NH4CsF2 (space group Pnma) was studied in r²SCAN, where its strongest infrared line wavenumber equals 2871 cm^-1, its integrated molar absorption coefficient of the strongest IR band equals 1909 km/mol, its ΣI_IR equals 7002 km/mol and its highest longitudinal-optic (LO) polar mode frequency equals 3269 cm^-1.

Within r²SCAN, B11Li6O22Rb5 (space group C2) is found to have a strongest infrared line wavenumber of 1437 cm^-1, an integrated molar absorption coefficient of the strongest IR band of 3443 km/mol, a ΣI_IR of 29314 km/mol and a highest longitudinal-optic (LO) polar mode frequency of 1500 cm^-1.

In4N12P6S (space group Cm) was studied in r²SCAN, where its strongest infrared line wavenumber equals 985 cm^-1, its integrated molar absorption coefficient of the strongest IR band equals 4029 km/mol, its ΣI_IR equals 33645 km/mol and its highest longitudinal-optic (LO) polar mode frequency equals 1265 cm^-1.

FInO (space group Fddd) was studied in r²SCAN, where its strongest infrared line wavenumber equals 374 cm^-1, its integrated molar absorption coefficient of the strongest IR band equals 418 km/mol, its ΣI_IR equals 1362 km/mol and its highest longitudinal-optic (LO) polar mode frequency equals 594 cm^-1.

Within r²SCAN+U and HSE06, K3CrO4 (space group Fmm2) is found to have a strongest infrared line wavenumber of 773 cm^-1, an integrated molar absorption coefficient of the strongest IR band of 977 km/mol, a ΣI_IR of 3563 km/mol and a highest longitudinal-optic (LO) polar mode frequency of 866 cm^-1.

Within r²SCAN, Ba3MoN4 (space group Pbca) is found to have a strongest infrared line wavenumber of 704 cm^-1, an integrated molar absorption coefficient of the strongest IR band of 1317 km/mol, a ΣI_IR of 8095 km/mol and a highest longitudinal-optic (LO) polar mode frequency of 861 cm^-1.

Within r²SCAN+U and HSE06, Ba2MnSnO6 (space group Fm-3m) is found to have a strongest infrared line wavenumber of 513 cm^-1, an integrated molar absorption coefficient of the strongest IR band of 5057 km/mol, a ΣI_IR of 12064 km/mol and a highest longitudinal-optic (LO) polar mode frequency of 685 cm^-1.

O4SrY2 (space group Fd-3m) was studied in r²SCAN, where its strongest infrared line wavenumber equals 247 cm^-1, its integrated molar absorption coefficient of the strongest IR band equals 2079 km/mol, its ΣI_IR equals 5290 km/mol and its highest longitudinal-optic (LO) polar mode frequency equals 569 cm^-1.

Within r²SCAN, MoO7SeZn2 (space group P21) is found to have a strongest infrared line wavenumber of 696 cm^-1, an integrated molar absorption coefficient of the strongest IR band of 1174 km/mol, a ΣI_IR of 6908 km/mol and a highest longitudinal-optic (LO) polar mode frequency of 962 cm^-1.

Within r²SCAN, LuO3Sc (space group P63cm) is found to have a strongest infrared line wavenumber of 288 cm^-1, an integrated molar absorption coefficient of the strongest IR band of 812 km/mol, a ΣI_IR of 4568 km/mol and a highest longitudinal-optic (LO) polar mode frequency of 709 cm^-1.

SSeSr4Te2 (space group P2/m) was studied in r²SCAN+rVV10 and r²SCAN, where its strongest infrared line wavenumber equals 162 cm^-1, its integrated molar absorption coefficient of the strongest IR band equals 298 km/mol, its ΣI_IR equals 1786 km/mol and its highest longitudinal-optic (LO) polar mode frequency equals 223 cm^-1.

GeHgSe4Sr (space group Ama2) was studied in r²SCAN+rVV10 and r²SCAN, where its strongest infrared line wavenumber equals 297 cm^-1, its integrated molar absorption coefficient of the strongest IR band equals 127 km/mol, its ΣI_IR equals 1248 km/mol and its highest longitudinal-optic (LO) polar mode frequency equals 306 cm^-1.